Calculated properties

monoclinic ZrHfSe4 (C2/m, No. 12), sheet, 4 layers
functional: PET-OMat-S+D3(BJ) (machine-learned potential)
energy of cleavage: 0.47 J/m²

monoclinic SbGaSe2Te (Cm, No. 8), sheet, 2 layers
functional: r²SCAN+D3(BJ)
energy of cleavage: 0.33 J/m²

monoclinic SnTiS2Se2 (P2/m, No. 10), sheet, 1 layer
functional: PBE+D3(BJ)
energy of cleavage: 0.40 J/m²

CdCl2-type NiCl2 (R-3m, No. 166), sheet, 2 layers
functional: CHGNet 0.3.0+D3(BJ) (machine-learned potential)
energy of cleavage: 0.27 J/m²

trigonal MoSSe (P-3m1, No. 164), sheet, 1 layer
functional: PET-OMAD-S+D3(BJ) (machine-learned potential)
energy of cleavage: 0.86 J/m²

rhombohedral SnTe (R-3m, No. 166), sheet, 3 layers
functional: rev-vdW-DF2
energy of cleavage: 0.27 J/m²

3R-MoS2, sheet, 4 layers
functional: PBE+D3(BJ)
energy of cleavage: 0.56 J/m²

MgZnCl4 (C2/m), sheet, 2 layers
functional: PET-MAD-S 1.6+D3(BJ) (machine-learned potential)
energy of cleavage: 0.24 J/m²